| compound | symmetry | theory | remark | result |
|---|---|---|---|---|
| dizirconium silicide | I4/mcm, #140 | CHGNet 0.3.0 (machine-learned potential) | - | volume of the unit cell (12 atoms) 235.6 Å³; volume per atom 19.63 Å³ |
| GeSiO$_4$ | Cc, #9 | MACE-MPA-0 (machine-learned potential) | - | cell volume V 394.1 Å³; number of atoms in the cell 24 |
| strontium tin oxide | R$\bar{3}$, #148 | GGA-PBEsol | - | cell volume V (hexagonal axes, 30 atoms) 440.9 Å³ |
| potassium silver antimonide K$_2$AgSb | Cmcm, #63 | GGA-PBE | - | conventional cell volume (Z = 4) 561.0 Å³ |
| neodymium ferrite | Pm$\bar{3}$m, #221 | rigid-ion Morse (force field) | not the ground state | volume of the unit cell (5 atoms) 60.29 Å³ |
| BaGeSiO$_5$ | P2$_1$/c, #14 | HSE06 hybrid DFT | - | volume of the unit cell (32 atoms) 511.0 Å³; volume per atom 15.97 Å³ |
| Ti8Hg6N5 | P-3m1 | r2SCAN meta-GGA | - | conventional cell volume 278.7 Å³; number of atoms in the cell 19 |
| strontium calcium copper fluoride SrCa$_8$Cu$_7$F$_{32}$ | Pmmm, #47 | r2SCAN+U | - | volume of the conventional unit cell (Z = 1) 614.9 Å³; volume per atom 12.81 Å³ |